* Fr2HBr (R-3m): r2SCAN+rVV10 volume per atom 41.1 Å³ per atom
* triclinic Li₃NpV₂Se₆ (#2): r2SCAN meta-GGA volume per atom 20.3 Å³ per atom
* trigonal BaSrZn₂O₂Se₂ (#156): r2SCAN meta-GGA volume per atom 21.8 Å³ per atom
* orthorhombic Sc₃CoB₇ (#63): r2SCAN meta-GGA volume per atom 9.7 Å³ per atom
* Ag2SnF6 (P42/mnm): r2SCAN meta-GGA volume per atom 16.4 Å³ per atom
* triclinic C₂₄H₄₂Br₂N₂S₂Si₂ (#2): r2SCAN+rVV10 volume per atom 9.5 Å³ per atom
* tetragonal Pd₆SbTe₂ (#107): DFT (PBEsol) volume per atom 18.6 Å³ per atom
* rhombohedral Y₃Co₈Cu (#160): r2SCAN meta-GGA volume per atom 14.6 Å³ per atom
* rhombohedral Hg₂In₃ (#166): r2SCAN meta-GGA volume per atom 25.9 Å³ per atom
* trigonal GaB₂N₂P (#156): PET-OMAD-S (machine-learned potential) volume per atom 9.7 Å³ per atom
* C18H10S4 (P-1), at 6 GPa: HSE06+D3 volume per atom 9.6 Å³ per atom
* tetragonal NbRhPtCu (#119): r2SCAN meta-GGA volume per atom 14.5 Å³ per atom
* orthorhombic NaBiHf₂O₆ (#44), ε_[001] = -1%, uniaxial: r2SCAN meta-GGA volume per atom 13.1 Å³ per atom
* monoclinic Tl₂Mn₂InS₆ (#12): r2SCAN meta-GGA volume per atom 23.1 Å³ per atom
* monoclinic La₂Zn₂CdGa₂ (#12): DFT-LDA volume per atom 21.1 Å³ per atom
* TiCrSi (P-62m): r2SCAN meta-GGA volume per atom 13.8 Å³ per atom